DFT results

Crystal  Symmetry  Theory  Theoretical onset above band gap [eV]  Onset of direct absorption at 10 per μm [eV]  Efficiency of an ideal solar cell 0.5 μm thick by direct absorption [%]
K2AuH  Cmcm, orthorhombic  r2SCAN+rVV10 shifted to the HSE06 gap  1.11  1.84  7.9